monoclinic K2TiSe3 (C2/c) was studied in r²SCAN+rVV10, where its hull distance equals 0.0 meV atom⁻¹, its cohesion energy equals 3.92 eV/atom and its mass per unit volume equals 3.43 g/cc.
monoclinic Mg2ZnNiO4 (P2/m) was studied in r²SCAN+U, where its incompressibility equals 184 GPa.
Within DFT-LDA, trigonal SrLaAg2Pb2 (P-3m1) is found to have a DOS within ~0.2 eV of EF of 0.501 states/eV per atom.
tetragonal ordered Sc0.75Ga0.25N (I4/mmm) was studied in r²SCAN, where its lowest zone-centre optic mode frequency (negative when imaginary) equals 51.84 cm⁻¹.
Within r²SCAN+U+rVV10, trigonal InCrSnF6 (P3m1) is found to have a hull distance of 69 meV atom⁻¹, a mass per unit volume of 4.77 g/cc and a SOC-corrected formation energy of -2.530 eV/atom.
Within HSE, HfV2C (Cmmm) (on the lattice of HfTi2C) (remark: doubtful: the cells may be in different spin or electronic states, so their differences needn't come from the stated change) is found to have a DOS within ~0.2 eV of EF of 0.399 states/eV per atom.
tetragonal MgTi2Co2Ir2Al (P-4m2) was studied in r²SCAN, where its absolute value of eQV_zz/h at the aluminum nucleus equals 0.154 MHz and its Al NQR frequency ν_NQR (highest line) equals 0.045 MHz.
Within r²SCAN, Cs2SnTe3O12 (R-3m) is found to have a hull distance of 0.0 meV atom⁻¹, a cohesion energy of 3.99 eV/atom, a mass per unit volume of 5.89 g/cc and a SOC-corrected formation energy of -1.444 eV/atom.